First-principles data

Task: estimate the r²SCAN+U result for MnLi₄Si₂O₇ (space group Cc).
Answer: unit-cell volume 575.1 Å³, number of formula units Z 4 and volume per atom 10.27 Å³

Task: estimate the DFT-PBE result for orthorhombic GaLaO₃.
Answer: cell volume (Z = 4) 244.6 Å³

Q: What does PET-OMat-S (machine-learned potential) give for LaCoCd5 (space group P4/mmm)?
A: The unit cell volume is 168.2 Å³ and the number of atoms in the cell is 7.

Task: estimate the PET-OMAD-S (machine-learned potential) result for CaP₂ (space group P2₁/m).
Answer: cell volume (Z = 2) 116.0 Å³ and volume per atom 19.34 Å³

Q: What does PET-OMAD-S (machine-learned potential) give for In₃Ti (space group I4/mmm)?
A: The unit cell volume is 163.7 Å³ and the number of atoms in the cell is 8.

Task: estimate the r²SCAN+D3(BJ) result for ordered Ga₀.₅Al₀.₅P (space group P4̄m2).
Answer: unit cell volume (4 atoms) 81.27 Å³

Q: What does MACE-MPA-0 (machine-learned potential) give for YNi4Al (space group Cmmm)?
A: The unit cell volume (Z = 2) is 169.8 Å³.

Q: What does PET-OMat-S (machine-learned potential) give for RbAlSbH (space group P3m1)?
A: The conventional cell volume is 110.6 Å³ and the number of atoms in the cell is 4.